Calculated properties

formula  symmetry  theory  result
GaTi2SiN5  P-3m1  DFT (r2SCAN)  cell volume V 918.0 Å³; number of formula units Z 8; volume per atom 12.75 Å³
Fe2YLaCGe2  Cm  vdW-DF3-opt2  cell volume V 236.8 Å³; number of formula units Z 2
Mn2RbSe4  P2/m  DFT (r2SCAN)  cell volume V 193.9 Å³; number of formula units Z 1; volume per atom 27.70 Å³
TiPt  P4/mmm  DFT (r2SCAN)  cell volume V 30.52 Å³; number of formula units Z 1
Pt6FeMn  I4/mmm  DFT (PBEsol)  cell volume V (Z = 2) 230.3 Å³
AlGd3Ge  Pm-3m  DFT (PBE)  cell volume V 162.5 Å³; number of formula units Z 1
LuZn3As3  P-3m1  DFT (r2SCAN)  cell volume V (14 atoms) 292.6 Å³; volume per atom 20.90 Å³
GaZr3  Pm-3m  DFT (r2SCAN)  cell volume V (4 atoms) 81.88 Å³
YAu4P2F  P1  r²SCAN+rVV10  cell volume V (Z = 9) 1323 Å³
MoRu2Co  P4/mmm  MS2  cell volume V 51.90 Å³; number of atoms in the cell 4; volume per atom 12.97 Å³
Sc4MgYbO8  F-43m  DFT (PBE)  cell volume V 723.0 Å³; number of atoms in the cell 56
HfZrO4 (HZO)  P4/nbm  MACE-MPA-0 (machine-learned potential)  cell volume V (12 atoms) 135.9 Å³
MoTi  Cmmm  DFT (PBEsol)  cell volume V (Z = 2) 61.58 Å³
Cd3SeTe2  Cm  MACE-MPA-0 (machine-learned potential)  cell volume V 827.0 Å³; number of atoms in the cell 24; volume per atom 34.46 Å³
Al3GaN2As2  Cmm2  DFT (PBEsol)  cell volume V 252.8 Å³; number of atoms in the cell 16; volume per atom 15.80 Å³
scheelite-type barium tungstate  -  PET-MAD-S 1.6 (machine-learned potential)  cell volume V 403.5 Å³; number of atoms in the cell 24
Mn2CoNi  Pmmm  PET-OMat-S (machine-learned potential)  cell volume V (4 atoms) 42.49 Å³; volume per atom 10.62 Å³
Ni3VSe4  P-42m  DFT (r2SCAN)  cell volume V (Z = 1) 153.2 Å³
InAgCa  Pnma  DFT (r2SCAN)  cell volume V (12 atoms) 294.6 Å³
B2O3 (boron oxide)  C2  r²SCAN+rVV10  cell volume V 540.5 Å³; number of formula units Z 10; volume per atom 10.81 Å³
Al2Na2PoTe3  Fmm2  PET-MAD-S 1.6 (machine-learned potential)  cell volume V (32 atoms) 958.1 Å³; volume per atom 29.94 Å³
Au4Ag4Ge  I4/mmm  MACE-MPA-0 (machine-learned potential)  cell volume V (Z = 2) 324.7 Å³
K2BeF4 (potassium tetrafluoroberyllate)  Fddd  DFT (r2SCAN)  cell volume V (56 atoms) 894.9 Å³
AlNbO4 (aluminum niobate)  Cmmm  MACE-MPA-0 (machine-learned potential)  cell volume V (12 atoms) 128.4 Å³
Ni2B (dinickel boride)  I4/mcm  DFT (r2SCAN)  cell volume V (12 atoms) 102.4 Å³; volume per atom 8.531 Å³
scheelite-type scandium vanadate  I41/a  DFT (r2SCAN)  cell volume V 251.6 Å³; number of formula units Z 4; volume per atom 10.48 Å³
RaO (radium oxide)  P63/mmc  DFT (r2SCAN)  cell volume V 90.68 Å³; number of atoms in the cell 4
Ni2CoRu2Si10  R3m  MACE-MPA-0 (machine-learned potential)  cell volume V (hexagonal axes, Z = 3) 631.3 Å³
ThCr2Si2-type Pd2BaAs2  -  DFT (r2SCAN)  cell volume V 213.9 Å³; number of atoms in the cell 10
Ru2PtCuAl  I4mm  SevenNet-l3i5 (machine-learned potential)  cell volume V 134.9 Å³; number of atoms in the cell 10; volume per atom 13.49 Å³
Co4SrAs12  Im-3  DFT (r2SCAN)  cell volume V (34 atoms) 579.4 Å³
Mg4SrGe3  P4/mmm  DFT (PBEsol)  cell volume V 178.8 Å³; number of atoms in the cell 8; volume per atom 22.35 Å³